Simulation summary

monoclinic Na<sub>2</sub>Sb<sub>4</sub>O<sub>7</sub> [No. 15]
functional: r²SCAN
elastic stiffness constant C<sub>11</sub>: 36.4 GPa
elastic stiffness constant C<sub>12</sub>: 9.9 GPa
elastic stiffness constant C<sub>13</sub>: 8.4 GPa
elastic stiffness constant C<sub>22</sub>: 41.4 GPa
elastic stiffness constant C<sub>23</sub>: 27.8 GPa
elastic stiffness constant C<sub>33</sub>: 66.4 GPa

monoclinic CsTi<sub>2</sub>Cl<sub>7</sub> [No. 13]
functional: r²SCAN+U+rVV10
elastic stiffness constant C<sub>46</sub>: -2.3 GPa

orthorhombic Sc<sub>5</sub>Si<sub>2</sub>Bi<sub>2</sub> [No. 64]
functional: r²SCAN
elastic stiffness constant C<sub>11</sub>: 146 GPa
elastic stiffness constant C<sub>12</sub>: 42.7 GPa
elastic stiffness constant C<sub>13</sub>: 41.7 GPa
elastic stiffness constant C<sub>22</sub>: 149 GPa
elastic stiffness constant C<sub>23</sub>: 25.6 GPa
elastic stiffness constant C<sub>33</sub>: 145 GPa

BaSm2Te4 [Pnma]
functional: r²SCAN+rVV10
elastic stiffness constant C<sub>11</sub>: 58.8 GPa
elastic stiffness constant C<sub>12</sub>: 25.5 GPa
elastic stiffness constant C<sub>13</sub>: 26.6 GPa
elastic stiffness constant C<sub>22</sub>: 73.6 GPa
elastic stiffness constant C<sub>23</sub>: 32.8 GPa
elastic stiffness constant C<sub>33</sub>: 73.8 GPa

monoclinic GeTe<sub>2</sub>O<sub>6</sub> [No. 15]
functional: r²SCAN
elastic stiffness constant C<sub>11</sub>: 63.3 GPa
elastic stiffness constant C<sub>12</sub>: 24.8 GPa
elastic stiffness constant C<sub>13</sub>: 17.4 GPa
elastic stiffness constant C<sub>22</sub>: 15.9 GPa
elastic stiffness constant C<sub>23</sub>: -1.7 GPa
elastic stiffness constant C<sub>33</sub>: 35.5 GPa

tetragonal Hf<sub>2</sub>Pt<sub>3</sub>Cu [No. 99]
functional: r²SCAN
elastic stiffness constant C<sub>11</sub>: 249 GPa
elastic stiffness constant C<sub>12</sub>: 177 GPa
elastic stiffness constant C<sub>13</sub>: 139 GPa
elastic stiffness constant C<sub>33</sub>: 345 GPa
elastic stiffness constant C<sub>44</sub>: 68.8 GPa
elastic stiffness constant C<sub>66</sub>: 125 GPa

hexagonal Hf<sub>2</sub>Si [No. 194]
functional: r²SCAN
elastic stiffness constant C<sub>11</sub>: 234 GPa
elastic stiffness constant C<sub>12</sub>: 117 GPa
elastic stiffness constant C<sub>13</sub>: 71.0 GPa
elastic stiffness constant C<sub>33</sub>: 267 GPa
elastic stiffness constant C<sub>44</sub>: 74.5 GPa

triclinic C<sub>18</sub>H<sub>12</sub>CrF<sub>6</sub> [No. 2]
functional: r²SCAN+rVV10
elastic stiffness constant C<sub>45</sub>: 1.3 GPa
elastic stiffness constant C<sub>46</sub>: 0.4 GPa
elastic stiffness constant C<sub>56</sub>: -1.4 GPa

rhombohedral Hf<sub>3</sub>VFe<sub>8</sub> [No. 160]
functional: r²SCAN
elastic stiffness constant C<sub>11</sub>: 283 GPa
elastic stiffness constant C<sub>12</sub>: 93.7 GPa
elastic stiffness constant C<sub>13</sub>: 77.7 GPa
elastic stiffness constant C<sub>33</sub>: 298 GPa
elastic stiffness constant C<sub>44</sub>: 84.4 GPa
elastic stiffness constant C<sub>14</sub>: -16.2 GPa

ScMo2AlC2 [P63/mmc]
functional: r²SCAN
elastic stiffness constant C<sub>11</sub>: 288 GPa
elastic stiffness constant C<sub>12</sub>: 174 GPa
elastic stiffness constant C<sub>13</sub>: 148 GPa
elastic stiffness constant C<sub>33</sub>: 338 GPa
elastic stiffness constant C<sub>44</sub>: 145 GPa

triclinic Na<sub>2</sub>LiP<sub>3</sub>O<sub>9</sub>·4H<sub>2</sub>O [No. 2]
functional: r²SCAN
elastic stiffness constant C<sub>11</sub>: 74.6 GPa
elastic stiffness constant C<sub>12</sub>: 19.8 GPa
elastic stiffness constant C<sub>13</sub>: 19.8 GPa
elastic stiffness constant C<sub>22</sub>: 50.7 GPa
elastic stiffness constant C<sub>23</sub>: 17.6 GPa
elastic stiffness constant C<sub>33</sub>: 51.4 GPa

tetragonal TlCl<sub>2</sub> [No. 88]
functional: r²SCAN+rVV10
elastic stiffness constant C<sub>11</sub>: 27.8 GPa
elastic stiffness constant C<sub>12</sub>: 19.0 GPa
elastic stiffness constant C<sub>13</sub>: 15.2 GPa
elastic stiffness constant C<sub>33</sub>: 25.0 GPa
elastic stiffness constant C<sub>44</sub>: 5.4 GPa
elastic stiffness constant C<sub>66</sub>: 7.4 GPa

monoclinic Sc<sub>6</sub>HfZr<sub>2</sub> [No. 12]
functional: r²SCAN
elastic stiffness constant C<sub>44</sub>: 35.2 GPa
elastic stiffness constant C<sub>55</sub>: 32.5 GPa
elastic stiffness constant C<sub>66</sub>: 35.2 GPa
elastic stiffness constant C<sub>15</sub>: -1.2 GPa
elastic stiffness constant C<sub>25</sub>: 6.8 GPa
elastic stiffness constant C<sub>35</sub>: -3.3 GPa

paradamite (Zn<sub>2</sub>(AsO<sub>4</sub>)(OH))
functional: r²SCAN
elastic stiffness constant C<sub>11</sub>: 116 GPa
elastic stiffness constant C<sub>12</sub>: 53.2 GPa
elastic stiffness constant C<sub>13</sub>: 53.9 GPa
elastic stiffness constant C<sub>22</sub>: 139 GPa
elastic stiffness constant C<sub>23</sub>: 50.1 GPa
elastic stiffness constant C<sub>33</sub>: 105 GPa

paraelectric Sn<sub>2</sub>P<sub>2</sub>S<sub>6</sub>
functional: r²SCAN
elastic stiffness constant C<sub>44</sub>: 20.2 GPa
elastic stiffness constant C<sub>55</sub>: 16.6 GPa
elastic stiffness constant C<sub>66</sub>: 13.3 GPa
elastic stiffness constant C<sub>15</sub>: -2.6 GPa
elastic stiffness constant C<sub>25</sub>: 1.2 GPa
elastic stiffness constant C<sub>35</sub>: 2.2 GPa

hexagonal MgAuZn [No. 189]
functional: r²SCAN
elastic stiffness constant C<sub>11</sub>: 118 GPa
elastic stiffness constant C<sub>12</sub>: 71.7 GPa
elastic stiffness constant C<sub>13</sub>: 83.9 GPa
elastic stiffness constant C<sub>33</sub>: 97.5 GPa
elastic stiffness constant C<sub>44</sub>: 36.8 GPa